## HfRh/SiGe(110) contact
r2SCAN with HSE06 band edges results
remark: this method failed its lab check
electron barrier: 0.69 eV
hole barrier: 0.35 eV

## zirconium trisulfide monolayer in contact with indium(001)
r2SCAN+rVV10 with HSE06 band edges results
remark: this method failed a lab check: a barrier's change between two contacts, against spectra
electron barrier: 0.0677 eV
hole barrier: 1.96 eV

## molybdenum monocarbide (11$\bar{2}$0) [P$\bar{6}$m2] on top of lithium niobite (0001) [P6$_{3}$/mmc]
r2SCAN+rVV10 with HSE06 band edges results
remark: this method failed a lab check: a barrier's change between two metals on one substrate
electron barrier: 1.93 eV
hole barrier: 0.43 eV

## corundum-type alumina(0001) with a CuPd(110) overlayer
r2SCAN+rVV10 with HSE06 band edges results
electron barrier: 5.25 eV

## NdPt$_{2}$(111) [Fd$\bar{3}$m] on top of Ba$_{3}$Nb$_{2}$O$_{8}$(0001) [R$\bar{3}$m]
r2SCAN+rVV10 with HSE06 band edges results
remark: this method failed a lab check: a barrier's change between two metals on one substrate; 4f levels left out
electron barrier: 1.39 eV
hole barrier: 4.80 eV

## tantalum nitride (10$\bar{1}$0) [P$\bar{6}$m2] on top of ScNiSb(110) [F$\bar{4}$3m]
r2SCAN+rVV10 with HSE06 band edges results
remark: this method failed a lab check: a barrier's change between two metals on one substrate
electron barrier: 0.20 eV
hole barrier: 0.16 eV

## baddeleyite-type hafnium oxide (001) with an iridium(001) overlayer
r2SCAN+rVV10 with HSE06 band edges results
electron barrier: 2.27 eV

## a-Ta$_{0.8}$Y$_{0.2}$O$_{2.3}$ on a tungsten disulfide monolayer substrate
r2SCAN with hybrid band edges results
remark: a learned potential made the glass; this method failed its lab check
electron barrier: 1.006 eV
hole barrier: 2.474 eV

## palladium(100) [Fm$\bar{3}$m] on top of TiPtSn(100) [F$\bar{4}$3m]
r2SCAN+rVV10 with HSE06 band edges results
remark: this method failed a lab check: a barrier's change between two metals on one substrate
electron barrier: 0.82 eV
hole barrier: 0.39 eV

## YPb$_{3}$/AlGaN$_{2}$(10$\bar{1}$0) contact
r2SCAN with HSE06 band edges results
remark: this method failed its lab check
electron barrier: 1.99 eV
hole barrier: 2.20 eV

## triiron silicide (110) [Fm$\bar{3}$m] on top of silver indium sulfide (110) [I$\bar{4}$2d]
r2SCAN+rVV10 with HSE06 band edges results
remark: this method failed a lab check: a barrier's change between two metals on one substrate
electron barrier: -0.263 eV
hole barrier: 1.72 eV

## hafnium nitride/SiGe(001) contact
r2SCAN with HSE06 band edges results
remark: this method failed a lab check: a barrier's change between two nitrides or other such compounds on Si or Ge
electron barrier: 0.819 eV
hole barrier: 0.215 eV

## hafnium(10$\bar{1}$0) [P6$_{3}$/mmc] on top of yttrium orthosilicate (20$\bar{1}$) [C2/c]
r2SCAN+rVV10 with HSE06 band edges results
remark: this method failed a lab check: a barrier's change between two metals on one substrate
electron barrier: 1.47 eV
hole barrier: 5.09 eV

## trititanium aluminide (10$\bar{1}$0) [P6$_{3}$/mmc] on top of tantalum pentoxide (100) [C2/c]
r2SCAN+rVV10 with HSE06 band edges results
remark: this method failed a lab check: a barrier's change between two metals on one substrate
electron barrier: 0.47 eV
hole barrier: 4.21 eV

## niobium nitride (100) [Fm$\bar{3}$m] on top of aluminum antimonide (100) [F$\bar{4}$3m]
r2SCAN+rVV10 with HSE06 band edges results
remark: this method failed a lab check: a barrier's change between two metals on one substrate
electron barrier: 1.07 eV
hole barrier: 0.48 eV

## molybdenum disilicide (001) [I4/mmm] on top of zirconium triselenide (001) [P2$_{1}$/m]
r2SCAN+rVV10 with HSE06 band edges results
remark: this method failed a lab check: a barrier's change between two metals on one substrate
electron barrier: 0.14 eV
hole barrier: 0.81 eV

## titanium diantimonide (110) [I4/mcm] on top of lithium tantalate (11$\bar{2}$0) [R3c]
r2SCAN+rVV10 with HSE06 band edges results
remark: this method failed a lab check: a barrier's change between two metals on one substrate
electron barrier: 0.72 eV
hole barrier: 4.53 eV

## tantalum nitride (11$\bar{2}$0) [P$\bar{6}$m2] on top of zinc metagermanate (0001) [R$\bar{3}$]
r2SCAN+rVV10 with HSE06 band edges results
remark: this method failed a lab check: a barrier's change between two metals on one substrate
electron barrier: 0.0857 eV
hole barrier: 4.38 eV

## TbHg(100) [Pm$\bar{3}$m] on top of 4H silicon carbide (11$\bar{2}$0)
r2SCAN+rVV10 with HSE06 band edges results
remark: this method failed a lab check: a barrier's change between two metals on one substrate; 4f levels left out
electron barrier: 1.97 eV
hole barrier: 1.17 eV

## lanthanum phosphate (001) with a lead(111) overlayer
r2SCAN+rVV10 with HSE06 band edges results
electron barrier: 2.94 eV

## ruthenium aluminide (110) [Pm$\bar{3}$m] on top of germanium dioxide (10$\bar{1}$1) [P3$_{1}$21]
r2SCAN+rVV10 with HSE06 band edges results
remark: this method failed a lab check: a barrier's change between two metals on one substrate
electron barrier: 0.99 eV
hole barrier: 4.44 eV

## a-Al$_{0.5}$Si$_{0.5}$O$_{1.07}$N$_{0.46}$ on a Ga$_{2}$AsP substrate
r2SCAN with hybrid band edges results
remark: a learned potential made the glass; this method failed its lab check
electron barrier: 2.477 eV
hole barrier: 2.123 eV

## dimolybdenum boride/4H-SiC(000$\bar{1}$) contact
r2SCAN with HSE06 band edges results
remark: this method failed its lab check
electron barrier: 1.45 eV
hole barrier: 1.69 eV

## aluminum(100) [Fm$\bar{3}$m] on top of TiP$_{2}$S$_{6}$(100) [Fdd2]
r2SCAN+rVV10 with HSE06 band edges results
remark: this method failed a lab check: a barrier's change between two metals on one substrate
electron barrier: 0.517 eV
hole barrier: 1.81 eV

## I4/mmm Y2BiO2(001) on Fm-3m MgSe(100)
r2SCAN+rVV10 with HSE06 band edges results
remark: this method failed a lab check: a barrier's change between two metals on one substrate
electron barrier: -0.31 eV
hole barrier: 2.85 eV

## Sc$_{3}$InN(111) [Pm$\bar{3}$m] on top of molybdenum disulfide (0001) [R3m]
r2SCAN+rVV10 with HSE06 band edges results
remark: this method failed a lab check: a barrier's change between two metals on one substrate
electron barrier: 0.56 eV
hole barrier: 0.85 eV

## strontium(10$\bar{1}$1) [P6$_{3}$/mmc] on top of magnesium phosphide (110) [Ia$\bar{3}$]
r2SCAN+rVV10 with HSE06 band edges results
remark: this method failed a lab check: a barrier's change between two metals on one substrate
electron barrier: 0.43 eV
hole barrier: 1.80 eV

## tungsten monoboride (001) [I4$_{1}$/amd] on top of Bi$_{2}$Al$_{4}$O$_{9}$(010) [Pbam]
r2SCAN+rVV10 with HSE06 band edges results
remark: this method failed a lab check: a barrier's change between two metals on one substrate
electron barrier: 1.25 eV
hole barrier: 2.61 eV

## Fm-3m Cu(111) on R-3m CuGaO2(01-12)
r2SCAN+rVV10 with HSE06 band edges results
remark: this method failed a lab check: a barrier's change between two metals on one substrate
electron barrier: 0.931 eV
hole barrier: 1.51 eV

## tantalum arsenide (001) [I4$_{1}$md] on top of tellurium dioxide (100) [P4$_{1}$2$_{1}$2]
r2SCAN+rVV10 with HSE06 band edges results
remark: this method failed a lab check: a barrier's change between two metals on one substrate
electron barrier: 1.90 eV
hole barrier: 2.23 eV

## polar orthorhombic hafnia-type zirconia(210) with a palladium(001) overlayer
r2SCAN+rVV10 with HSE06 band edges results
electron barrier: 2.70 eV

## CuAu(101) on CaWO4(001) (scheelite structure)
r2SCAN+rVV10 with HSE06 band edges results
electron barrier: 1.45 eV